Calculated properties

We ran r2SCAN on SrMg5P4 (P-3m1, No. 164) and found that its electronic contribution to the dielectric constant from r2SCAN is 7.34.
We ran r2SCAN on CuMgCdInSe4 (I-4, No. 82) and found that its electronic contribution to the dielectric constant from r2SCAN is 7.17.
We ran r2SCAN on RuN3Cl2 (P-1, No. 2) and found that its electronic contribution to the dielectric constant from r2SCAN is 4.16.
We ran r2SCAN on kesterite Cu2BeSnSe4 and found that its electronic contribution to the dielectric constant from r2SCAN is 10.27.